Calculated properties

Within LDA, Ga$_{2}$Pb (#164) is found to have a unit-cell volume (3 atoms) of 67.52 Å³.
Within r2SCAN, La$_{4}$Ru$_{2}$Sn (#9) is found to have a volume of the unit cell of 794.1 Å³, a number of formula units Z of 4 and a volume per atom of 28.36 Å³.
MgScRuCu (F-43m) was studied in PBEsol, where its conventional cell volume (Z = 4) equals 246.7 Å³.
Within r2SCAN, Al$_{3}$In (#139) is found to have a unit cell volume of 147.3 Å³ and a number of formula units Z of 2.
Y$_{4}$InS$_{3}$ (#139) was studied in PET-OMat-S (machine-learned potential), where its unit cell volume equals 376.5 Å³ and its number of atoms in the cell equals 16.
KAs$_{4}$O$_{6}$I (#191) was studied in rev-vdW-DF2, where its volume of the conventional unit cell (Z = 1) equals 223.9 Å³ and its volume per atom equals 18.66 Å³.
Within r2SCAN, hcp elemental gallium is found to have a unit-cell volume (2 atoms) of 35.85 Å³.
Sn$_{3}$P$_{4}$ (#176) was studied in PBEsol, where its unit-cell volume equals 402.7 Å³ and its number of formula units Z equals 2.